Simulation summary

NaAlVF$_6$ (No. 163) | r2SCAN+U | EFG asymmetry parameter η at the V site 0.00 | magnitude of C$_Q$(V) 1.83 MHz | highest ν$_{NQR}$(V) 0.392 MHz | electric field gradient V$_{zz}$ at F -6.07 ×10²¹ V/m² | EFG asymmetry parameter η at the F site 0.82